- BaLiAs in P-6m2, hexagonal: PBEsol cell parameter a 4.500 Å, length of lattice vector c 4.530 Å, density 4.581 g/cm^3, average nearest-neighbor distance ⟨d_NN⟩ 2.881 Å, shortest center-to-vertex distance in the As coordination polyhedron 2.598 Å, maximum distance from As to its first-shell neighbors 2.598 Å
- MgCu2O4 in Fd-3m, cubic, double counting: following, kelvin: 600: PBEsol+DMFT at 600 K with no U on the anions, paramagnetic band gap of the paramagnetic state from DMFT 0.0 eV, DMFT mass enhancement 1/Z 1.5, electronic specific heat coefficient γ per formula unit from dynamical mean-field theory 28.8 mJ/(mol K²), largest dynamically screened local magnetic moment along a single axis in the paramagnetic phase (DMFT) 0.3 Bohr magnetons, maximum DMFT instantaneous local moment √⟨m_z²⟩ 0.91 Bohr magnetons
- IrTe in R-3m, rhombohedral: r2SCAN total magnetic moment per atom 0.00 μB per atom
- Pt4SiGe in Cmmm: PBE cell parameter a 5.638 Å, unit-cell edge length b 6.186 Å, length of lattice vector c 5.656 Å
- suolunite (Ca2Si2O5(OH)2·H2O): r2SCAN formation energy -2.44 eV per atom
- Ta3SiC2S4 in P-3m1: r2SCAN+rVV10 density 7.69 g/cm^3, ΔE vs. competing phases 124 meV per atom, atomization energy per atom 6.61 eV per atom, total DOS at the Fermi energy 0.26 per eV per atom
- CaCs2SiO4 in Pnma, orthorhombic: DD-r2SCANH with spin-orbit coupling calculated bandgap 7.34 eV
- Ac2GeBr in R-3m, rhombohedral: r2SCAN r2SCAN electron-phonon resistivity at 300 K in the lowest-resistivity direction 43.41 uOhm cm, ρ_max/ρ_min over crystal directions in r2SCAN 1.09, ρ_ph(77 K) from Ziman's formula with r2SCAN 9.63 uOhm cm, r2SCAN relative temperature coefficient of the electron-phonon resistivity, d(ln ρ)/dT, at 300 K 0.34 % per K, r2SCAN Drude scattering time τ at 300 K 8.6 fs, r2SCAN plasma frequency 3.57 eV
- AlNaF4 in Cmcm, orthorhombic: a symmetry test for piezoelectricity max. piezoelectric shear coefficient d_shear 0.0 pC/N
- Ge3SeS2 in Pnma, orthorhombic: r2SCAN total magnetic moment per atom 0.00 μB per atom
- MoZr2N in P63/mmc, hexagonal: LDA (remark: doubtful: it includes the strain energy of another functional's geometry) formation energy -0.84 eV per atom
- HfTaSi in Pnma: PBE total magnetic moment per atom 0.00 μB per atom
- fluorite-type Ga2Pt, under biaxial strain of +2% in the (110) plane: PBE DOS within ~0.2 eV of E_F 0.435 states/eV per atom, average Fermi velocity 9.286 10⁵ m/s, avg. in-plane stress (+ = tension) 0.880 GPa
- As2Se3 in C2/m, monoclinic, neutral Se vacancy (site 2 of 3), in the arsenic-rich limit, using a cell of 30 atoms: PET-MAD-S 1.6+D3(BJ) (machine-learned potential) formation energy E_f 0.97 eV
- NbHfCN in P3m1, trigonal: r2SCAN minimum optical phonon frequency ω_min at the Γ point (imaginary modes negative) 161.7 cm^-1
- CdLaKO3 in R3m, rhombohedral: r2SCAN total magnetic moment per atom 0.00 μB per atom